Computed values

We ran r²SCAN+rVV10 on amorphous Ta73Ti19Zr8 oxide (remark: a learned potential made the glass; this method failed its lab check; its conductivities tend to be low) and found that its Allen–Feldman thermal conductivity κ_AF at T = 100 K is 0.358 W m-1 K-1, its Allen–Feldman thermal conductivity κ_AF at T = 150 K is 0.490 W m-1 K-1, its Allen–Feldman thermal conductivity κ_AF at T = 200 K is 0.588 W m-1 K-1, its Allen–Feldman thermal conductivity κ_AF at T = 250 K is 0.662 W m-1 K-1, its Allen–Feldman thermal conductivity κ_AF at T = 400 K is 0.788 W m-1 K-1 and its Allen–Feldman thermal conductivity κ_AF at T = 500 K is 0.831 W m-1 K-1.
When C22H26Br2N2O2 (P-1, triclinic) is calculated with r²SCAN+rVV10, the mean atoms-in-molecules (AIM) charge on C is 0.15 e, the mean atoms-in-molecules (AIM) charge on H is 0.07 e, the mean atoms-in-molecules (AIM) charge on O is -1.22 e, the mean atoms-in-molecules (AIM) charge on N is -1.28 e and the mean atoms-in-molecules (AIM) charge on Br is -0.11 e.